ordered Cd₀.₂Zn₀.₈Se [R3m, #160], Li_Zn center, site 3a at 0 0 0.4, in the growth that favours it most
functional: r2SCAN with HSE06 band edges
ΔH_f (E_F = E_VBM + E_g/2): -0.12 eV

P41212 Ti5Si4(100) on P42/mnm TiO2(110)
functional: r2SCAN+rVV10
remark: this method failed a lab check: work of separation
work of separation: 2.31 J m-2

BiSb3Te6 [R-3m], Pb on Bi's site, in the growth that favours it most
functional: r2SCAN+rVV10 with HSE06 band edges
ΔH_f (E_F = E_VBM + E_g/2): -0.12 eV

TiTaSi [Fddd, #70], (130) surface
functional: r2SCAN
work function: 4.42 eV